With r²SCAN, we obtain for Na3AgSn2O6 (sodium silver tin oxide) in C2/m, monoclinic an enthalpy of formation of -1.66 eV atom⁻¹.